Calculations on HfVB₄ (Pmmm, orthorhombic) ((1+1) SL) with PET-OMat-S (machine-learned potential) yield a Hill shear modulus of 221.9 GPa, a Young's modulus E in the Hill approximation of 517.3 GPa, a polycrystalline Poisson's ratio ν (Hill average) of 0.165, a longitudinal sound speed in the polycrystalline material of 8.114 km s⁻¹, a polycrystalline transverse sound velocity of 5.138 km s⁻¹ and a Debye temperature derived from elastic moduli of 809.6 K.
With r2SCAN+U, we obtain for MgFe2PdO6 (R3) (at 600 K) a heat-carrier mean free path (median) of 27 nm, a median phonon group velocity (heat-carrying modes) of 3.9 km s⁻¹ and a κ-weighted median phonon relaxation time of 6.3 ps.
With HSE06, we obtain for Cs₂Na₂ThO₄ (C2/m, monoclinic) a computed lowest direct bandgap of 3.67 eV, a computed band gap in the presence of spin-orbit coupling of 3.46 eV and a computed min. direct gap (incl. SOC) of 3.54 eV.
Calculations on orthorhombic gadolinium indate with r2SCAN yield a ratio of bulk modulus to shear modulus of 2.59, a longitudinal sound velocity of 5.57 km s⁻¹, a transverse wave speed c_T of 2.82 km s⁻¹, an average acoustic velocity of 3.16 km s⁻¹, a Debye temperature of 398 K and a κ_ph,min of 1.1 W/(m K).